DFT results

According to r2SCAN, KBeB3N4 [Pmc21] has a magnetic moment per formula unit of 0.00 μB.
According to PW91, Nd2CuO4 [I4/mmm] (remark: other calculations of this phase find no net moment) has a magnetic moment of 5.71 μB per formula unit.